Calculated properties

Task: estimate the r2SCAN+rVV10 result for an In(101) coating on M′-fergusonite-type YTaO₄(010) (remark: this method failed a lab check: a work of adhesion's change between two substrates).
Answer: work of separation W_sep 0.36 J m⁻², W_adh (upper limit 2 × metal surface energy) 0.36 J m⁻² and contact angle 108 degrees